ZrCoPtAl (space group F-43m) was studied in BLYP, where its unit cell volume equals 262.9 Å³ and its number of formula units Z equals 4.
Within r2SCAN, MgHgS2 (space group I-42d, No. 122) is found to have a unit cell volume of 387.7 Å³ and a number of atoms in the cell of 16.